We ran HSEsol on MoS8SnVW (Cm) (remark: doubtful: it includes the strain energy of another functional's geometry) and found that its mixing energy relative to W2VSnS8 and Mo2VSnS8 in the Imm2 structure is -1.577 meV atom⁻¹.